tetragonal SnGa4Zn3Ca2 (P-4m2), neutral Zn monovacancy (VZn) (8-fold site), periodic cell with 30 atoms by r2SCAN+SOC → average DOS within approximately ±0.4 eV of the Fermi level 0.251 states/eV per atom
tetragonal SnPd2Sc2 (P4/mbm) by DFT-LDA → average DOS within approximately ±0.4 eV of the Fermi level 0.530 states/eV per atom
trigonal GaCu2Y3Mg3 (P31m), neutral Ga antisite on the Mg site (GaMg), periodic cell with 27 atoms by SOGGA → average DOS within approximately ±0.4 eV of the Fermi level 0.690 states/eV per atom
cubic Ni5Ta (F-43m) by GGA-PBEsol → average DOS within approximately ±0.4 eV of the Fermi level 0.930 states/eV per atom
cubic GaNiRuMg (F-43m), neutral Ni antisite on the Ga site (NiGa), periodic cell with 32 atoms by GGA-PBEsol → average DOS within approximately ±0.4 eV of the Fermi level 0.600 states/eV per atom
RuO2 (P42/mnm), Sr substituting for Ru, 1 in 8 by BLYP → average DOS within approximately ±0.4 eV of the Fermi level 0.606 states/eV per atom
tetragonal SnNi3 (I4/mmm) by GGA-PBEsol → average DOS within approximately ±0.4 eV of the Fermi level 0.943 states/eV per atom
triclinic Al2Cu8AgPt (P1), In substitutional on Ag (InAg), site fraction 1/4 by DFT-LDA → average DOS within approximately ±0.4 eV of the Fermi level 0.294 states/eV per atom